Simulation summary

## Ba3Ru2TaO9 in P63/mmc
r²SCAN results
mean Bader effective charge Q_B of Ba: 1.61 e
mean Bader effective charge Q_B of Ru: 1.61 e
mean Bader effective charge Q_B of Ta: 2.92 e
mean Bader effective charge Q_B of O: -1.22 e

## tetragonal SrAc2S4 in I-42d
r2SCAN+rVV10 results
electron density-of-states effective mass: 0.60 m0
effective density of states in the conduction band at 300 K: 1.2e+19 cm⁻³
energy separation between the two lowest conduction bands: 0.03 eV
effective hole mass: 1.1 m0
hole DOS effective mass: 2.0 m0
N_V (300 K): 7.1e+19 cm⁻³

## trigonal Cs2KSb2Cl9 in P-3m1
r2SCAN+rVV10 results
calculated minimum direct band gap: 2.50 eV
calculated E_g^SOC: 2.20 eV

## orthorhombic NiTiTe2 in Cmce
r2SCAN+rVV10 results
Te 5p orbital occupancy per atom: 4.4
band center ε_5p − E_F of occupied Te states: -3.39 eV

## tetragonal SnO2 (100) on a tetragonal HfO2 (001) substrate
r2SCAN+rVV10 results
interface separation energy: 1.98 J m-2
smallest cross-interface atomic separation: 1.99 Å
potential step due to the interface dipole: 0.47 eV

## monoclinic BaLaAuSe3 in P2_1/m
r2SCAN+rVV10 results
calculated minimum direct band gap: 1.00 eV
calculated E_g^SOC: 0.94 eV

## cubic RaLaCrTiO6 in F-43m
HSE results
calculated E_g: 3.4 eV

## LaFe4Sb12 in Im-3
PBE+D3 results
bulk modulus B: 98 GPa
experiment: bulk modulus = 89 GPa (skutterudite, 298 K, 99% dense)

## triclinic Ag3Ga2Al4 in P-1
r²SCAN results
L* (CIELAB colour): 91
CIELAB a* (+ red, − green): 1
b* coordinate in CIELAB colour space: 1
CIELAB chroma C*: 1

## tetragonal TiPt5P in P4/mmm, neutral titanium vacancy, 28-atom simulation cell, with respect to the elemental phases
GGA-PBEsol results
defect formation enthalpy ΔH_f: 2.6 eV

## rhombohedral LaCuSe3 in R-3c
GGA-PBEsol results
formation energy from the elements: -1.0 eV per atom

## tetragonal NdNiSiN in P4/nmm
GGA-PBEsol results
average volume per atom: 14 Å³ per atom